Calculated properties

Compound & Space group & Functional & Remark & Result \\
\hline
Sc$_2$AlMoO$_6$ & R3 & r²SCAN+U & - & phonon cut-off frequency ν$_{max}$ 727 1/cm; frequency of the uppermost LO branch as q → 0 727 1/cm; average phonon wavenumber 393 1/cm; Debye temperature from the first moment of the phonon density of states 753 K; largest gap in the vibrational density of states (VDOS) 12 1/cm; zero-point vibrational energy (ZPVE) 73.0 meV/atom \\
Ca$_2$BiZnO$_5$ & Cmc2$_1$ & DFT-r2SCAN & may be too low, without LO-TO splitting & phonon cut-off frequency ν$_{max}$ 562 1/cm \\
Al$_2$IrO$_6$ & P4$_2$/mnm & DFT-r2SCAN & may be too low, without LO-TO splitting & phonon cut-off frequency ν$_{max}$ 826 1/cm \\
Sr$_3$In$_2$P$_4$ & Pnnm & r²SCAN+rVV10 & - & phonon cut-off frequency ν$_{max}$ 332 1/cm; frequency of the uppermost LO branch as q → 0 332 1/cm; average phonon wavenumber 170 1/cm; Debye temperature from the first moment of the phonon density of states 327 K; largest gap in the vibrational density of states (VDOS) 18 1/cm; zero-point vibrational energy (ZPVE) 31.7 meV/atom \\
BaPt(PO$_4$)$_2$ & C2/m & DFT-r2SCAN & - & phonon cut-off frequency ν$_{max}$ 1201 1/cm; average phonon wavenumber 477 1/cm; Debye temperature from the first moment of the phonon density of states 915 K; largest gap in the vibrational density of states (VDOS) 189 1/cm; zero-point vibrational energy (ZPVE) 88.7 meV/atom; constant-volume specific heat capacity at 298 K 0.378 J g⁻¹ K⁻¹ \\
SrAu$_3$In$_3$ & Pmmn & DFT-r2SCAN & - & phonon cut-off frequency ν$_{max}$ 160 1/cm; average phonon wavenumber 89 1/cm; Debye temperature from the first moment of the phonon density of states 171 K; largest gap in the vibrational density of states (VDOS) 0 1/cm; zero-point vibrational energy (ZPVE) 16.5 meV/atom; constant-volume specific heat capacity at 298 K 0.168 J g⁻¹ K⁻¹ \\
orthorhombic lutetium tungstate & - & DFT-r2SCAN & - & phonon cut-off frequency ν$_{max}$ 1023 1/cm; average phonon wavenumber 364 1/cm; Debye temperature from the first moment of the phonon density of states 699 K; largest gap in the vibrational density of states (VDOS) 469 1/cm; zero-point vibrational energy (ZPVE) 67.8 meV/atom; constant-volume specific heat capacity at 298 K 0.293 J g⁻¹ K⁻¹ \\
Sr3P14 & P21/c & DFT-r2SCAN & - & phonon cut-off frequency ν$_{max}$ 473 1/cm; average phonon wavenumber 244 1/cm; Debye temperature from the first moment of the phonon density of states 468 K; largest gap in the vibrational density of states (VDOS) 71 1/cm; zero-point vibrational energy (ZPVE) 45.3 meV/atom; constant-volume specific heat capacity at 298 K 0.528 J g⁻¹ K⁻¹ \\
LiPr2OsO6 & P21/c & DFT-r2SCAN & - & phonon cut-off frequency ν$_{max}$ 707 1/cm; average phonon wavenumber 331 1/cm; Debye temperature from the first moment of the phonon density of states 634 K; largest gap in the vibrational density of states (VDOS) 22 1/cm; zero-point vibrational energy (ZPVE) 61.5 meV/atom; constant-volume specific heat capacity at 298 K 0.343 J g⁻¹ K⁻¹ \\
LaCrAsO & P4/nmm & DFT-r2SCAN & - & phonon cut-off frequency ν$_{max}$ 520 1/cm; average phonon wavenumber 207 1/cm; Debye temperature from the first moment of the phonon density of states 398 K; largest gap in the vibrational density of states (VDOS) 24 1/cm; zero-point vibrational energy (ZPVE) 38.6 meV/atom; constant-volume specific heat capacity at 298 K 0.320 J g⁻¹ K⁻¹ \\
Fe$_2$(PO$_4$)$_3$ & R$\bar{3}$c & r²SCAN+U & may be too low, without LO-TO splitting & phonon cut-off frequency ν$_{max}$ 1062 1/cm \\
rhombohedral double perovskite Ba$_2$BiTaO$_6$ & - & DFT-r2SCAN & - & phonon cut-off frequency ν$_{max}$ 776 1/cm; average phonon wavenumber 245 1/cm; Debye temperature from the first moment of the phonon density of states 471 K; largest gap in the vibrational density of states (VDOS) 78 1/cm; zero-point vibrational energy (ZPVE) 45.6 meV/atom; constant-volume specific heat capacity at 298 K 0.282 J g⁻¹ K⁻¹ \\
Sc$_3$MgO & Pm$\bar{3}$m & DFT-r2SCAN & - & phonon cut-off frequency ν$_{max}$ 411 1/cm; average phonon wavenumber 240 1/cm; Debye temperature from the first moment of the phonon density of states 461 K; largest gap in the vibrational density of states (VDOS) 32 1/cm; zero-point vibrational energy (ZPVE) 44.7 meV/atom; constant-volume specific heat capacity at 298 K 0.631 J g⁻¹ K⁻¹ \\
BaAl2S4 & Cccm & r²SCAN+rVV10 & - & phonon cut-off frequency ν$_{max}$ 524 1/cm; average phonon wavenumber 248 1/cm; Debye temperature from the first moment of the phonon density of states 477 K; largest gap in the vibrational density of states (VDOS) 21 1/cm; zero-point vibrational energy (ZPVE) 46.2 meV/atom; constant-volume specific heat capacity at 298 K 0.472 J g⁻¹ K⁻¹ \\
CsLiN$_2$H$_4$S$_2$O$_6$ & P$\bar{1}$ & DFT-r2SCAN & - & phonon cut-off frequency ν$_{max}$ 3488 1/cm; frequency of the uppermost LO branch as q → 0 3483 1/cm; average phonon wavenumber 801 1/cm; Debye temperature from the first moment of the phonon density of states 1536 K; largest gap in the vibrational density of states (VDOS) 1687 1/cm; zero-point vibrational energy (ZPVE) 148.9 meV/atom \\
SrCuP$_2$O$_7$ & P2$_1$/c & DFT-r2SCAN & - & phonon cut-off frequency ν$_{max}$ 1208 1/cm; frequency of the uppermost LO branch as q → 0 1208 1/cm; average phonon wavenumber 476 1/cm; Debye temperature from the first moment of the phonon density of states 913 K; largest gap in the vibrational density of states (VDOS) 160 1/cm; zero-point vibrational energy (ZPVE) 88.5 meV/atom \\